Computed values

- Zr₂Ni₆Al (space group P-3m1, #164): DFT (r2SCAN) mean Bader charge (Zr) 1.64 e, mean Bader charge (Ni) -0.84 e, mean Bader charge (Al) 1.75 e
- Lu₅Pd₂In₄ (space group Pbam, #55): DFT (r2SCAN) formation energy -0.7 eV per atom
- K₂SiP₂ (space group Ibam, #72): r²SCAN+rVV10 volume 27 Å³ per atom
- BaIrIn₄ (space group Pmma, #51): DFT (r2SCAN) absorption of a small sphere in water (400 to 700 nm) 15 μm²/μm³, absorption of a small sphere in water (700 to 1350 nm) 3.7 μm²/μm³
- NiMnSe₂ (space group P-4m2, #115): r²SCAN+rVV10 nearest neighbours (Mn–Se) 2.42 Å, nearest neighbours (Ni–Se) 2.42 Å
- alpha-Cu3V2O8 (space group P-1), (010) surface, ending in O (out of VO2) over VO (out of VO2) and CuO, from the bulk band edges: hybrid DFT (HSE06) surface electron affinity 6.0 eV
- RbNaI₂ (space group R-3m, #166): r²SCAN+rVV10 electron mass (in the ab plane) 0.33 m_e, electron mass (along c) 0.31 m_e
- IrPtB (space group P2₁/m, #11): DFT (r2SCAN) mean interband ε2 from 800 to 2500 nm 34
- cadmium(II) telluride, migration of the C interstitial, q=0, unpaired electrons: 2: DFT (r2SCAN) (remark: If the spin changes on the way, to 0 unpaired electrons, the barrier in r2SCAN could be as low as 0.78 eV; If the spin changes on the way, to 0 unpaired electrons, the barrier in HSE06 could be as low as 0.80 eV) migration barrier (in all three dimensions) 0.98 eV
- Zr₆MnAl₂ (space group P-62m, #189): DFT (r2SCAN) bulk modulus 88 GPa
- CsKZrS₃ (space group C2/c, #15), vacancy on the S sublattice, site 4e at 0 0.79 0.25: hybrid DFT (HSE06) (remark: further charges may be stable) transition level above valence band (+2/+1) 1.84 eV, transition level below conduction band (+2/+1) 1.16 eV, transition level above valence band (+1/0) 2.48 eV, transition level below conduction band (+1/0) 0.52 eV
- Mo₃Se₃Br (space group R-3, #148), temperature: 300: Boltzmann equation in PBEsol mean width of the phonons, as a share of their frequency, at 300 K by the Boltzmann equation in PBEsol 0.92 %, share of the lattice thermal conductivity that is tunnelling between modes at 300 K by the Boltzmann equation in PBEsol 1.80 %
- Ba₂RuH₆ (space group Fm-3m, #225), hole carriers: HSE06 + SOC (remark: The holes are so heavy that they may hop rather than move in bands, which the calculation assumes) Seebeck coefficient at 300 K (doping 1e+18 per cm³) 732 μV/K, Seebeck coefficient at 300 K (doping 1e+19 per cm³) 534 μV/K, Seebeck coefficient at 300 K (doping 1e+20 per cm³) 338 μV/K, Seebeck coefficient at 300 K (doping 1e+21 per cm³) 159 μV/K
- LaGaO3 (space group Pm-3m), electrons: r²SCAN + SOC Seebeck coefficient at 300 K (doping 1e+18 per cm³) -492 μV/K, Seebeck coefficient at 300 K (doping 1e+19 per cm³) -297 μV/K, Seebeck coefficient at 300 K (doping 1e+20 per cm³) -123 μV/K, Seebeck coefficient at 300 K (doping 1e+21 per cm³) -30 μV/K
- Cs₂NaPuF₆ (space group Fm-3m, #225): r²SCAN+U formation energy -3.5 eV per atom
- NaLi₂MnH₆ (space group R3, #146): DFT (r2SCAN) other spins edge below the valence band top 1.29 eV, other spins edge above the conduction band bottom 0.42 eV